At the DFT (r2SCAN) level, Cs2KMoI6 in Fm-3m shows a unit cell volume (Z = 4) of 1853 Å³.